DFT results

γ-P3N5 (No. 44) by r2SCAN -> unit cell volume (Z = 2) 148.9 Å³, volume per atom 9.305 Å³
Rb2Na2Cd2Te3Se (No. 6) by PBEsol -> unit cell volume 335.8 Å³, number of formula units Z 1
ZrTi3N4 (No. 221) by PBEsol -> unit cell volume 80.41 Å³, number of formula units Z 1
Mg3La2Co2 (C2/m) by r2SCAN -> unit cell volume (Z = 2) 322.4 Å³, volume per atom 23.03 Å³
NbSSe (No. 164) by optB88-vdW -> unit cell volume 129.7 Å³, number of formula units Z 2, volume per atom 21.62 Å³
B2NSb (No. 160) by PBEsol -> unit cell volume (hexagonal axes) 142.2 Å³, number of formula units Z 3, volume per atom 11.85 Å³
TlOsF6 (No. 166) by r2SCAN -> unit cell volume (hexagonal axes) 405.6 Å³, number of atoms in the cell 24
CO2-I by r2SCAN+D3(BJ) -> unit cell volume (12 atoms) 166.0 Å³, volume per atom 13.84 Å³
Pb2ZrTiO6 (No. 25) by PBE -> unit cell volume 143.4 Å³, number of atoms in the cell 10
Ba2Ni3PdP8 (No. 115) by PBEsol -> unit cell volume 248.1 Å³, number of formula units Z 1
SrTiN2 (No. 129) by r2SCANh -> unit cell volume (8 atoms) 115.3 Å³, volume per atom 14.41 Å³
Pt7Ag (No. 225) by r2SCAN -> unit cell volume 493.4 Å³, number of atoms in the cell 32
Ti6PtIn (No. 200) by PET-MAD-S 1.6 (machine-learned potential) -> unit cell volume 134.2 Å³, number of atoms in the cell 8
SnGe5Si (No. 4) by r2SCAN -> unit cell volume (28 atoms) 668.1 Å³
SnSiO4 (P2) by rigid-ion Morse (force field) -> unit cell volume 288.5 Å³, number of atoms in the cell 18
BaCd2F6 (No. 71) by PBEsol -> unit cell volume (Z = 2) 269.1 Å³, volume per atom 14.95 Å³
CaGa2Ge2 (No. 164) by r2SCAN -> unit cell volume (Z = 1) 108.2 Å³
BaAl2O4 (P6322) by B3LYP+SOC -> unit cell volume (Z = 2) 213.8 Å³
Hf2ZrN2 (R-3m) by HSE06 -> unit cell volume (hexagonal axes) 210.2 Å³, number of atoms in the cell 15
Na3LiTi2O6 (No. 1) by HSE06 -> unit cell volume (12 atoms) 151.7 Å³, volume per atom 12.64 Å³
Cs2GaAlSe4 (No. 5) by r2SCAN -> unit cell volume 557.9 Å³, number of formula units Z 2
BaMn2Ni2As3 (No. 115) by r2SCAN -> unit cell volume 153.4 Å³, number of formula units Z 1, volume per atom 19.17 Å³
MnCo2Ga3 (No. 123) by HISS (remark: doubtful) -> unit cell volume (Z = 1) 86.25 Å³, volume per atom 14.37 Å³
LiCa5Zn5Sn (Imm2) by PET-MAD-S 1.6 (machine-learned potential) -> unit cell volume 561.6 Å³, number of formula units Z 2
Cu3TiTe4 (No. 111) by r2SCAN+rVV10 -> unit cell volume (8 atoms) 201.2 Å³, volume per atom 25.15 Å³
YN (No. 129) by PBEsol -> unit cell volume (Z = 2) 59.92 Å³
Hf2CoP (P21/m) by r2SCAN -> unit cell volume (8 atoms) 127.9 Å³, volume per atom 15.99 Å³
PtAu8Ag6 (R-3) by PET-OMAD-S (machine-learned potential) -> unit cell volume (hexagonal axes) 765.1 Å³, number of formula units Z 3
SnS (No. 129) by r2SCAN+rVV10 -> unit cell volume 102.3 Å³, number of atoms in the cell 4, volume per atom 25.57 Å³
TaWO4 (No. 65) by PBE -> unit cell volume (Z = 2) 140.0 Å³
T2-MgAl2C2 (P-3m1) by PBE -> unit cell volume 57.91 Å³, number of formula units Z 1
Cd5Hg2Se7 (No. 160) by r2SCAN -> unit cell volume (hexagonal axes) 1223 Å³, number of atoms in the cell 42